DFT results

At the PET-MAD-S 1.6 (machine-learned potential) level, KTcCl6 (R-3m) shows a cell volume (hexagonal axes) of 621.7 Å³ and a number of formula units Z of 3.

At the DFT-r2SCAN level, Sn6GeSi3 (R3m) shows a cell volume (hexagonal axes) of 873.4 Å³ and a number of formula units Z of 3.

At the DFT-PBEsol level, ScSnN (P-6m2) shows a cell volume of 101.6 Å³ and a number of atoms in the cell of 6.

At the SevenNet-0 (machine-learned potential) level, Au2Ga2SSe3 (C2) shows a cell volume of 387.8 Å³ and a number of formula units Z of 2.

At the DFT-r2SCAN level, CeRu2CP (Cmcm) shows a cell volume (20 atoms) of 302.2 Å³.

At the r2SCAN+U level, NiIrTeO6 (P-31c) shows a cell volume (18 atoms) of 199.3 Å³ and a volume per atom of 11.07 Å³.

At the DFT-r2SCAN level, FeBe12 (I4/mmm) shows a cell volume (Z = 2) of 211.4 Å³ and a volume per atom of 8.130 Å³.

At the MS-B86bl level, Hf2ZrMo3N6 (P-62m) shows a cell volume (12 atoms) of 131.8 Å³.

According to DFT-PBEsol, CsRb3Br4F4 (Amm2) has a cell volume of 654.5 Å³, a number of atoms in the cell of 24 and a volume per atom of 27.27 Å³.

At the DFT-r2SCAN level, Ca4HfZr3S12 (Pm) shows a cell volume (20 atoms) of 436.6 Å³.

At the DFT-r2SCAN level, Ca4BiTe2I (I4/mmm) shows a cell volume (Z = 2) of 536.6 Å³.

At the r2SCAN+D3(BJ) level, HfRu3N4 (Pm-3m) shows a cell volume of 82.23 Å³ and a number of atoms in the cell of 8.

At the DFT-PBEsol level, Mg4Rh2PtAu (R-3m) shows a cell volume (hexagonal axes, Z = 3) of 364.4 Å³ and a volume per atom of 15.18 Å³.

According to DFT-PBE, Cr4AlB4 (Immm) has a cell volume of 161.5 Å³ and a number of atoms in the cell of 18.

At the MACE-MPA-0 (machine-learned potential) level, SnSiO4 (I41/a) shows a cell volume of 241.9 Å³ and a number of formula units Z of 4.

According to LDA+U, U3O8 (P-62m) has a cell volume of 162.3 Å³ and a number of atoms in the cell of 11.

According to rVV10, C6H18BGaO (P21/c) has a cell volume of 911.7 Å³ and a number of formula units Z of 4.

At the DFT-PBEsol level, rock salt SnTe shows a cell volume of 247.1 Å³ and a number of formula units Z of 4.

According to PBE0, BaHfF6 (Cmme) has a cell volume (32 atoms) of 481.9 Å³.

According to DFT-r2SCAN, CoTiO3 (R-3) has a cell volume (hexagonal axes, 30 atoms) of 307.2 Å³.

At the r2SCAN+D4 level, Sr (Fm-3m) shows a cell volume (4 atoms) of 224.9 Å³.

According to PET-OMat-S (machine-learned potential), Hf3CN (R-3) has a cell volume (hexagonal axes) of 430.7 Å³, a number of atoms in the cell of 30 and a volume per atom of 14.36 Å³.

According to DFT (LDA), LiSnAs (P3m1) has a cell volume of 66.69 Å³ and a number of formula units Z of 1.

According to DFT-PBEsol, SrGeTeO6 (P312) has a cell volume (9 atoms) of 121.5 Å³.

At the PET-OMAD-S+D3(BJ) (machine-learned potential) level, Bi2Se2Te (R3m) shows a cell volume (hexagonal axes) of 421.7 Å³ and a number of formula units Z of 3.

At the MS2 level, NaSnAs (R3m) shows a cell volume (hexagonal axes, 9 atoms) of 244.8 Å³ and a volume per atom of 27.20 Å³.

According to DFT-PBEsol, BeZn3Se3Te (Pmm2) has a cell volume (Z = 1) of 177.7 Å³.

At the PET-OMAD-S (machine-learned potential) level, Mg2Sn2HgTe5 (Cm) shows a cell volume (20 atoms) of 561.7 Å³.

At the r2SCAN+U+rVV10 level, Cu2CoSbO5 (P21/c) shows a cell volume (36 atoms) of 428.4 Å³.

According to DFT-r2SCAN, Ti3C2P (P63/mmc) has a cell volume of 141.0 Å³ and a number of formula units Z of 2.

According to MACE-MPA-0 (machine-learned potential), InGa2BAs4 (R3m) has a cell volume (hexagonal axes, 24 atoms) of 547.1 Å³ and a volume per atom of 22.80 Å³.

According to HSE06+D3, PtAsSe (Pbcn) has a cell volume of 492.5 Å³, a number of formula units Z of 8 and a volume per atom of 20.52 Å³.